CaPtIrO6 in P-31c was studied in r2SCAN, where its frequency of the highest phonon mode equals 687 cm^-1, its mean phonon frequency equals 377 cm^-1, its T_D derived from the average phonon frequency equals 723 K, its largest phonon DOS gap equals 142 cm^-1, its zero-point energy equals 70.1 meV/atom and its specific isochoric heat capacity c_v at T = 298 K equals 0.318 J g⁻¹ K⁻¹. Within r2SCAN, ZnCuP₂O₇ in P1̄ is found to have a frequency of the highest phonon mode of 1239 cm^-1, a highest zone-centre LO frequency of 1239 cm^-1, a mean phonon frequency of 486 cm^-1, a T_D derived from the average phonon frequency of 933 K, a largest phonon DOS gap of 173 cm^-1 and a zero-point energy of 90.4 meV/atom. HgAg₂SI₂ in Cmc2₁ was studied in r2SCAN+rVV10, where its frequency of the highest phonon mode equals 355 cm^-1, its highest zone-centre LO frequency equals 355 cm^-1, its mean phonon frequency equals 104 cm^-1, its T_D derived from the average phonon frequency equals 200 K, its largest phonon DOS gap equals 93 cm^-1 and its zero-point energy equals 19.3 meV/atom. Within r2SCAN, RbScSe₂O₆ in P6₃mc is found to have a frequency of the highest phonon mode of 920 cm^-1, a mean phonon frequency of 332 cm^-1, a T_D derived from the average phonon frequency of 638 K, a largest phonon DOS gap of 102 cm^-1, a zero-point energy of 61.8 meV/atom and a specific isochoric heat capacity c_v at T = 298 K of 0.506 J g⁻¹ K⁻¹. Au₂BaS₂ in I4₁/amd was studied in r2SCAN+rVV10, where its frequency of the highest phonon mode equals 362 cm^-1, its highest zone-centre LO frequency equals 362 cm^-1, its mean phonon frequency equals 150 cm^-1, its T_D derived from the average phonon frequency equals 287 K, its largest phonon DOS gap equals 82 cm^-1 and its zero-point energy equals 27.8 meV/atom. In experiments on BN (P63/mmc), the Debye temperature is 598 K (hexagonal (hBN), calorimetric, two-dimensional Debye model (T^2 law), fit to low-temperature data, low-temperature specific heat). In experiments on BN (cubic, zinc blende, F-43m), the zone-centre LO phonon is 1305 cm⁻¹ (298 K, Raman scattering). Within r2SCAN+rVV10, h-BN in P63/mmc is found to have a frequency of the highest phonon mode of 1620 cm^-1, a highest zone-centre LO frequency of 1620 cm^-1, a mean phonon frequency of 842 cm^-1, a T_D derived from the average phonon frequency of 1615 K, a largest phonon DOS gap of 19 cm^-1 and a zero-point energy of 156.5 meV/atom. BaMnS₂O₈ in R3̄ was studied in r2SCAN+U, where its frequency of the highest phonon mode equals 1197 cm^-1, its highest zone-centre LO frequency equals 1190 cm^-1, its mean phonon frequency equals 471 cm^-1, its T_D derived from the average phonon frequency equals 904 K, its largest phonon DOS gap equals 344 cm^-1 and its zero-point energy equals 87.6 meV/atom. Within r2SCAN+rVV10, Ag₂SbF₈ in C2/m (remark: has imaginary modes; may be too low, without LO-TO splitting) is found to have a frequency of the highest phonon mode of 663 cm^-1. Within r2SCAN+rVV10, α-germanium monoselenide is found to have a frequency of the highest phonon mode of 237 cm^-1, a mean phonon frequency of 134 cm^-1, a T_D derived from the average phonon frequency of 257 K, a largest phonon DOS gap of 39 cm^-1, a zero-point energy of 25.0 meV/atom and a specific isochoric heat capacity c_v at T = 298 K of 0.316 J g⁻¹ K⁻¹. RuGdSr₂O₆ in P2₁/c was studied in r2SCAN, where its frequency of the highest phonon mode equals 747 cm^-1, its mean phonon frequency equals 297 cm^-1, its T_D derived from the average phonon frequency equals 570 K, its largest phonon DOS gap equals 107 cm^-1, its zero-point energy equals 55.3 meV/atom and its specific isochoric heat capacity c_v at T = 298 K equals 0.386 J g⁻¹ K⁻¹. Within r2SCAN+rVV10, Rh₂Rb₃Br₉ in P6₃/mmc is found to have a frequency of the highest phonon mode of 269 cm^-1, a mean phonon frequency of 113 cm^-1, a T_D derived from the average phonon frequency of 217 K, a largest phonon DOS gap of 44 cm^-1, a zero-point energy of 21.1 meV/atom and a specific isochoric heat capacity c_v at T = 298 K of 0.286 J g⁻¹ K⁻¹. Within r2SCAN, CsNaGa2H8 in R-3 is found to have a frequency of the highest phonon mode of 1875 cm^-1, a highest zone-centre LO frequency of 1875 cm^-1, a mean phonon frequency of 703 cm^-1, a T_D derived from the average phonon frequency of 1350 K, a largest phonon DOS gap of 913 cm^-1 and a zero-point energy of 130.8 meV/atom.